Calculated properties

| compound | symmetry | functional | result |
|---|---|---|---|
| L12 Au3Cu | - | MACE-MPA-0 (machine-learned potential) | unit-cell volume 66.87 Å³; number of atoms in the cell 4 |
| rhombohedral AgAl | R-3m | DFT (PBE) | cell volume (hexagonal axes, Z = 3) 101.8 Å³ |
| monoclinic Ca4P2ClBr | P2/m | GAM | conventional cell volume 217.1 Å³; number of formula units Z 1 |
| ScGe2SbSeS4 | Cm | r2SCAN+rVV10 | unit cell volume (18 atoms) 417.4 Å³; volume per atom 23.19 Å³ |
| hexagonal tungsten mononitride | P63mc | DFT (PBE) | conventional cell volume (16 atoms) 162.2 Å³ |
| tetragonal MgSnO2 | P4mm | DFT-LDA | volume of the conventional unit cell 67.31 Å³; number of atoms in the cell 4 |
| KNi10Ge5 | P4/m | r2SCAN meta-GGA | cell volume 935.0 Å³; number of formula units Z 4; volume per atom 14.61 Å³ |
| orthorhombic Ir2Ni | Cmcm | r2SCAN meta-GGA | conventional cell volume (Z = 4) 157.0 Å³ |